BEEF-vdW run on tetragonal TlMnOSe (P4/nmm, #129) (remark: another spin order may be lower) finished: total magnetic moment = 3.88 μB/formula unit
HSEsol run on trigonal ZnTiS₂Cl₂ (P3̄m1, #164) finished: total magnetic moment = 0.00 μB/formula unit
r²SCAN run on Ta7Ir6Cu (P4/mmm) finished: total magnetic moment = 0.00 μB/formula unit
r2SCAN+SOC run on cubic MnRu₂Zn (Fm3̄m, #225) (remark: not the ground state; doubtful) finished: total magnetic moment = 1.98 μB/formula unit
r²SCAN run on tetragonal Ni₉Al₂Ga (P4/mmm, #123) finished: total magnetic moment = 2.72 μB/formula unit
r²SCAN run on tetragonal KSr₂TaO₅ (I4/mcm, #140) finished: total magnetic moment = 0.00 μB/formula unit
r2SCAN+rVV10 run on tetragonal CaRuGe (P4/nmm, #129) finished: total magnetic moment = 0.00 μB/formula unit
HSEsol run on tetragonal Zn₂PCl (I4̄2d, #122) finished: total magnetic moment = 0.00 μB/formula unit
r²SCAN run on Co5Ni (P-62m) finished: total magnetic moment = 9.50 μB/formula unit
r²SCAN run on alpha-Hg₃S₂Cl₂ finished: total magnetic moment = 0.00 μB/formula unit
r2SCAN+rVV10 run on TlF (F-43m) finished: total magnetic moment = 0.00 μB/formula unit
PBEsol run on hexagonal CsTiBr₃ (P6₃/mmc, #194) (remark: doubtful; other calculations of this phase find no net moment) finished: total magnetic moment = 1.40 μB/formula unit
r²SCAN run on Sr2Fe3CuAs4 (P42/mcm) (remark: the magnetic order is undecided) finished: total magnetic moment = 0.00 μB/formula unit
r²SCAN run on Ti3Ge (I-4) (remark: the magnetic order is undecided) finished: total magnetic moment = 0.00 μB/formula unit
vdW-DF2 run on triclinic MnCr₂Se₄ (P1̄, #2) finished: total magnetic moment = 0.00 μB/formula unit
PBE run on monoclinic AuIrF₈ (C2/m, #12) finished: total magnetic moment = 0.00 μB/formula unit